DFT results

Fe3Ir13 in Amm2 by DFT (r2SCAN) -> energy above the hull (EAH) 29 meV atom⁻¹, cohesive energy (E_coh) 6.73 eV atom⁻¹, DOS(E_F) 0.80 per eV per atom, γ_band 29.9 mJ/(mol K²), crystal density 19.9 g cm⁻³, formation energy per atom including spin-orbit coupling -0.068 eV atom⁻¹